Calculated properties

GaVMo3S8 (R3m) by r²SCAN -> mean Bader basin volume (Ga) 12.6 Å³, mean Bader basin volume (V) 9.3 Å³, mean Bader basin volume (Mo) 12.8 Å³, mean Bader basin volume (S) 21.6 Å³
W5Si3(110) on top of SnSe2(0001) by r2SCAN+rVV10 (remark: this method failed a lab check: work of separation) -> work of separation 2.74 J/m²
Ag2 Ca1 P2 Sr1 (No. 164) by PBEsol -> elastic constant C44 34.89 GPa, highest zone-centre vibration of the computed cell 264.3 cm⁻¹, Poisson's ratio (Hill average) 0.251, longitudinal speed of sound in a polycrystal 4.794 km/s, transverse speed of sound in a polycrystal 2.764 km/s, elastic Debye temperature 329.2 K
Ce1 P2 Rh2 (No. 129), (001) surface plane, half a plane of P termination above Rh by r²SCAN -> outer atoms move out from slab middle (P) -0.31 Å
K2 O6 Se2 Zn1 (No. 166) by r²SCAN -> highest phonon frequency 826 cm-1, highest longitudinal phonon frequency at gamma 826 cm-1, mean phonon frequency 305 cm-1, Debye temperature of the mean phonon frequency 585 K, widest phonon gap 199 cm-1, zero point energy 56.7 meV/atom
Hf1 O4 Zr1 (No. 7), Si incorporated on the Hf sublattice next to a Hf monovacancy, ordered alloy phase by r²SCAN (remark: Si_Hf–v_Hf(-4) may not be converged; v_Hf can rearrange into a lower defect) -> binding energy (positive if they attract) (Si_Hf(0) + v_Hf(-4) → Si_Hf–v_Hf(-4)) 1.25 eV
CaMg2WN4 (Pmn21) by r²SCAN (remark: signs depend on the cell's orientation) -> piezoelectric strain coefficient (d15) 1.5 pC/N, piezoelectric strain coefficient (d24) 7.8 pC/N, piezoelectric strain coefficient (d31) 8.5 pC/N, piezoelectric strain coefficient (d32) 2.8 pC/N, piezoelectric strain coefficient (d33) -15.0 pC/N
Cr1 Ir2 Ni2 (No. 71) by r²SCAN -> quadrupole coupling size (Ni) 9.27 MHz, highest NQR line (Ni) 4.68 MHz